First-principles data

formula & space group & system & theory & remark & result \\
\hline
ordered In0.75Al0.25N & Cm, no. 8 & Mg replacing In, 2a site at x = 0, y = 0, z = 0, in equilibrium with the competing phases the host would decompose into & r2SCAN with HSE06 band edges & further charges may be stable & defect formation energy with E_F halfway between the VBM and CBM 1.10 eV \\
Ti6Sn2O & I4/mmm & - & r²SCAN & - & mass density 6.22 g/cm3; energy above the convex hull of competing phases 55 meV per atom; E_coh 5.05 eV atom⁻¹; DOS(E_F) 0.52 per eV per atom \\
aluminogermanate sodalite Li4Al3Ge3O12I & - & - & r2SCAN shifted to the HSE06 gap & - & photon energy at which the direct absorption coefficient reaches 10 μm⁻¹ 6.31 eV; coefficient of direct absorption for 589 nm light 0.00 per μm; ideal solar cell efficiency for a 0.5 μm thick absorber with direct absorption only 0.0 % \\
La3GaO6 & Cmc21 & interstitial La & HSE06 & - & (+3/+1) transition level above the valence band 3.05 eV; (+3/+1) transition level below the conduction band 2.43 eV \\
Ti3ZnN2 & P63/mmc & - & PBEsol & - & DOS within ~0.4 eV of E_F 0.495 states/eV per atom \\
RhPt7 & Fm-3m & - & PBEsol & - & V/N 14.8 Å^3/atom \\
Bi2NiHfO6 & P21/c & - & r2SCAN+U & - & Bi 6s electron count per atom (filled states) 1.8; occupied Bi 6s band center relative to the valence band maximum -8.23 eV; Bi 6p electron count per atom (filled states) 1.3; occupied Bi 6p band center relative to the valence band maximum -4.01 eV; Ni 3d electron count per atom (filled states) 8.2; occupied Ni 3d band center relative to the valence band maximum -2.89 eV \\
Sc2MnIr3 & P63/mmc & - & r²SCAN & - & maximum ρλ over the transport axes 35.5 ×10⁻¹⁶ Ω m² \\